Computed values

Rb2Mg3GeAs4 [C222] | r²SCAN+rVV10 shifted to the HSE06 gap | theoretical absorption onset energy minus bandgap: 0.28 eV | direct absorption edge (α = 10 μm⁻¹): 1.91 eV | direct optical absorption coefficient α at λ = 589 nm: 10 per μm | photovoltaic efficiency limit of a 0.5 μm film from direct optical transitions: 24.9 %
rhombohedral AlCr₃VS₈ [R3m] | r²SCAN shifted to the HSE06 gap | theoretical absorption onset energy minus bandgap: 0.00 eV | direct absorption edge (α = 10 μm⁻¹): 1.68 eV | direct optical absorption coefficient α at λ = 589 nm: 4.5 per μm | photovoltaic efficiency limit of a 0.5 μm film from direct optical transitions: 31.9 %
orthorhombic KY₂CuS₄ [Cmcm] | r²SCAN shifted to the HSE06 gap | theoretical absorption onset energy minus bandgap: 0.39 eV | direct absorption edge (α = 10 μm⁻¹): 3.72 eV | direct optical absorption coefficient α at λ = 589 nm: 0.00 per μm | photovoltaic efficiency limit of a 0.5 μm film from direct optical transitions: 9.6 %
monoclinic AgSbAsO₆ [C2/c] | r²SCAN shifted to the HSE06 gap | theoretical absorption onset energy minus bandgap: 0.11 eV | direct absorption edge (α = 10 μm⁻¹): 2.06 eV | direct optical absorption coefficient α at λ = 589 nm: 20 per μm | photovoltaic efficiency limit of a 0.5 μm film from direct optical transitions: 20.3 %
Rb3Cu2Cl7 [Ccce] | r²SCAN+rVV10 shifted to the HSE06 gap | theoretical absorption onset energy minus bandgap: 0.06 eV | direct absorption edge (α = 10 μm⁻¹): 2.75 eV | direct optical absorption coefficient α at λ = 589 nm: 0.00 per μm | photovoltaic efficiency limit of a 0.5 μm film from direct optical transitions: 12.7 %
monoclinic Na₂BiAtO₆ [P2₁/c] | r²SCAN shifted to the HSE06 gap | theoretical absorption onset energy minus bandgap: 0.76 eV | direct absorption edge (α = 10 μm⁻¹): 1.90 eV | direct optical absorption coefficient α at λ = 589 nm: 33 per μm | photovoltaic efficiency limit of a 0.5 μm film from direct optical transitions: 13.2 %
monoclinic PdPuO₄ [P2₁/c] | r²SCAN shifted to the HSE06 gap | theoretical absorption onset energy minus bandgap: 0.17 eV | direct absorption edge (α = 10 μm⁻¹): 1.97 eV | direct optical absorption coefficient α at λ = 589 nm: 34 per μm | photovoltaic efficiency limit of a 0.5 μm film from direct optical transitions: 20.9 %
rhombohedral Na₃Cr₄F₁₂ [R3̄] | r²SCAN+U shifted to the HSE06 gap | theoretical absorption onset energy minus bandgap: 0.00 eV | direct absorption edge (α = 10 μm⁻¹): 2.65 eV | direct optical absorption coefficient α at λ = 589 nm: 0.00 per μm | photovoltaic efficiency limit of a 0.5 μm film from direct optical transitions: 10.0 %